Calculated properties

Compound	Symmetry	Method	Remark	Result
BeKPaS4	P2_1/m	r2SCAN	-	unit cell volume 321.4 Å³; number of atoms in the cell 14
Li2MgS4Sn	I-4	PET-MAD-S 1.6 (machine-learned potential)	-	unit cell volume (Z = 2) 356.8 Å³
Al9Co4Ni2	R3	r2SCAN	-	unit cell volume (hexagonal axes, 45 atoms) 601.9 Å³
Cr2MoO6	P42/mnm	r2SCAN+U	-	unit cell volume (Z = 2) 185.8 Å³
Cu2Ti	Cmcm	AM05	-	unit cell volume (Z = 4) 154.4 Å³
ordered Hf2Ge0.5Si0.5	I422	rev-vdW-DF2	-	unit cell volume (12 atoms) 228.4 Å³; volume per atom 19.03 Å³
silver copper sulfide (AgCuS)	Pnma	PBEsol	-	unit cell volume (12 atoms) 202.4 Å³; volume per atom 16.86 Å³
BeSe2Zn	Pmc2_1	PBEsol	-	unit cell volume 155.8 Å³; number of atoms in the cell 8; volume per atom 19.47 Å³
F2FeH3K2O8P2	P2_1	r2SCAN+U	-	unit cell volume (36 atoms) 432.0 Å³; volume per atom 12.00 Å³
N2TiV	P4/mmm	optPBE-vdW	-	unit cell volume 36.98 Å³; number of formula units Z 1; volume per atom 9.245 Å³
Cu2NPPb	P4/mmm	PET-OMat-S (machine-learned potential)	-	unit cell volume 82.10 Å³; number of atoms in the cell 5
InGa5Sb3Bi2As	Pmm2	r2SCAN	-	unit cell volume (12 atoms) 357.4 Å³
O8S2ScV	P2_1/c	HSE06	-	unit cell volume (Z = 4) 680.6 Å³; volume per atom 14.18 Å³
β-MgPd3	Pm-3m	PBEsol	-	unit cell volume (4 atoms) 59.55 Å³; volume per atom 14.89 Å³
NiAuSn	I4/mmm	r2SCAN	-	unit cell volume (Z = 4) 207.7 Å³
La2Pt3AuSi4	Amm2	PBEsol	-	unit cell volume (Z = 2) 371.9 Å³; volume per atom 18.60 Å³
CdTe5Zn4	I-4m2	PBE	-	unit cell volume 616.0 Å³; number of formula units Z 2; volume per atom 30.80 Å³
C40 vanadium disilicide	P6_222	r2SCAN	-	unit cell volume 112.6 Å³; number of atoms in the cell 9; volume per atom 12.51 Å³
ordered Cd0.75Hg0.25Se0.5Te0.5	Amm2	HSE06	-	unit cell volume 514.7 Å³; number of atoms in the cell 16; volume per atom 32.17 Å³
Au2Mn	I4/mmm	SevenNet-l3i5 (machine-learned potential)	-	unit cell volume 102.2 Å³; number of atoms in the cell 6
Br7Si3	R-3	r2SCAN+D4	-	unit cell volume (hexagonal axes) 1848 Å³; number of formula units Z 6
O6SiV2	C2/c	r2SCAN+U	-	unit cell volume (Z = 4) 541.1 Å³
InGaS2	P21/m	HISS	-	unit cell volume 227.2 Å³; number of atoms in the cell 8; volume per atom 28.40 Å³
In4PAs3	P-4m2	GFN1-xTB (tight binding)	-	unit cell volume 221.5 Å³; number of formula units Z 1; volume per atom 27.68 Å³
zinc-blende indium antimonide	F-43m	PET-OMAD-S+D3(BJ) (machine-learned potential)	-	unit cell volume 266.7 Å³; number of formula units Z 4
WMoMn4	F-43m	r2SCAN	-	unit cell volume (24 atoms) 325.0 Å³
hcp Nb	P63/mmc	PBE	-	unit cell volume (2 atoms) 37.35 Å³
FeHf2Si	Amm2	r2SCAN	doubtful: the cells may be in different spin or electronic states, so their differences needn't come from the stated change	unit cell volume (Z = 2) 132.5 Å³
Al2Ru3Sc	P-3m1	PBEsol	-	unit cell volume 84.48 Å³; number of atoms in the cell 6
Pd5Au3	Cmmm	EAM (force field)	-	unit cell volume 248.9 Å³; number of atoms in the cell 16; volume per atom 15.55 Å³
rock-salt LaP	Fm-3m	r2SCAN+rVV10	-	unit cell volume 221.4 Å³; number of formula units Z 4
ordered Zr0.5Hf0.5O2	P2_1/c	MACE-MPA-0+D3(BJ) (machine-learned potential)	-	unit cell volume 154.3 Å³; number of atoms in the cell 12